Simulation summary

Within r2SCAN, the Sn_Zn + Zn_Sn antisite pair in Y-Zn-Sn compound YZnSn<sub>2</sub> (space group P4/nmm) (charge: 0) is found to have a total energy change on exchanging the positions of two nearby atoms of 0.94 eV.

The Ba_Ta + Ta_Ba antisite pair in barium metatantalate (BaTa<sub>2</sub>O<sub>6</sub>) (space group Pbam) (charge: 0) was studied in r2SCAN (remark: ends as another defect, in which an exchanged atom lies far from the site that it was given), where its total energy change on exchanging the positions of two nearby atoms equals 6.08 eV.

Ca and Sr on each other's sites in Sr3CaIrO6 (space group R-3c) (charge: 0) was studied in r2SCAN, where its total energy change on exchanging the positions of two nearby atoms equals 0.97 eV.

Within r2SCAN, the Li_Nb + Nb_Li antisite pair in Li<sub>7</sub>NbO<sub>6</sub> (lithium niobium oxide) (space group R3) (charge: 0) is found to have a total energy change on exchanging the positions of two nearby atoms of 2.16 eV.

Within r2SCAN, the Mg_Si + Si_Mg antisite pair in magnesium orthosilicate (Mg<sub>2</sub>SiO<sub>4</sub>) (space group Cmc2<sub>1</sub>) (charge: 0) is found to have a total energy change on exchanging the positions of two nearby atoms of 1.27 eV.

Within r2SCAN, the Te_Zn + Zn_Te antisite pair in ordered ZnTe<sub>0.2</sub>Se<sub>0.8</sub> (space group I-4m2) (charge: 0) is found to have a total energy change on exchanging the positions of two nearby atoms of 5.31 eV.

Within r²SCAN+U, Ni and V on each other's sites in Ni3V2O8 (space group Cmce) (charge: 0) is found to have a total energy change on exchanging the positions of two nearby atoms of 3.30 eV.

Within r2SCAN, the Li_Mg + Mg_Li antisite pair in Li-Mg-Tl compound LiMg<sub>2</sub>Tl (space group Fm-3m) (charge: 0) is found to have a total energy change on exchanging the positions of two nearby atoms of 0.09 eV.